DFT results

Within r2SCAN+rVV10, YIG (Y₃Fe₅O₁₂) (Ia-3d, cubic) is found to have a magnetic moment of 5.0 μB per formula unit.

CoNb3S6 (P6322) was studied in r2SCAN+rVV10, where its magnetic moment equals 0.00 μB per formula unit.

Within r2SCAN, InLiCs₂F₆ (Fm-3m, cubic) is found to have a magnetic moment of 0.00 μB per formula unit.

CsAs₄O₆F (P6/mmm, hexagonal) was studied in optB86b-vdW, where its magnetic moment equals 0.00 μB per formula unit.

Fe₂Ag₂SeS₃ (P2₁, monoclinic) was studied in r2SCAN, where its magnetic moment equals 0.00 μB per formula unit.

WMn₂ (I4/mmm, tetragonal) was studied in r2SCAN (remark: another spin order may be lower), where its magnetic moment equals 4.81 μB per formula unit.

Li4RhO4 (P42/mcm) was studied in r2SCAN (remark: the magnetic order is undecided), where its magnetic moment equals 0.00 μB per formula unit.

LaKTe₂ (R-3m, rhombohedral) was studied in r2SCAN+rVV10, where its magnetic moment equals 0.00 μB per formula unit.

Fe₂Sr₃O₅ (Immm, orthorhombic) was studied in HSE06, where its magnetic moment equals 0.00 μB per formula unit.

La₂GeI₂ (P-3m1, trigonal) was studied in PBE, where its magnetic moment equals 0.00 μB per formula unit.

ZrGeSi (Cmcm, orthorhombic) was studied in r2SCAN, where its magnetic moment equals 0.00 μB per formula unit.

Ti₂AlNaGeO₈ (Cm, monoclinic) was studied in r2SCAN, where its magnetic moment equals 0.00 μB per formula unit.

Within HSE06, ZnGeAsP (Cc, monoclinic) is found to have a magnetic moment of 0.00 μB per formula unit.

ReAu₂Br₆ (I4/m, tetragonal) was studied in r2SCAN+rVV10, where its magnetic moment equals 0.00 μB per formula unit.

MnMo₂S₂Se₄ (P3m1, trigonal) was studied in r2SCAN (remark: not the ground state), where its magnetic moment equals 3.00 μB per formula unit.

Within r2SCAN, Al₂Sc₆O (P-3m1, trigonal) (remark: the magnetic order is undecided) is found to have a magnetic moment of 2.98 μB per formula unit.

Au₂Eu₃ (R-3, rhombohedral) was studied in r2SCAN, where its magnetic moment equals 22.2 μB per formula unit.

Mo₂VKO₈ (P-3m1, trigonal) was studied in r2SCAN+rVV10 (remark: the magnetic order is undecided), where its magnetic moment equals 0.00 μB per formula unit.

Zn₂CdMgSe₄ (I-42m, tetragonal) was studied in r2SCAN, where its magnetic moment equals 0.00 μB per formula unit.

ZnCuKTe₂ (I-4m2, tetragonal) was studied in r2SCAN+rVV10, where its magnetic moment equals 0.00 μB per formula unit.

potassium metavanadate (KVO₃) (Pbcm, orthorhombic) was studied in r2SCAN, where its magnetic moment equals 0.00 μB per formula unit.

Within r2SCAN, PdOsRe₃Ti₅ (Pm, monoclinic) is found to have a magnetic moment of 0.00 μB per formula unit.

Within r2SCAN+rVV10, L12 Fe₃Ge is found to have a magnetic moment of 7.59 μB per formula unit.

Within PBEsol+SOC, EuNi4Sb2 (R-3m) (remark: another spin order may be lower) is found to have a magnetic moment of 6.86 μB per formula unit.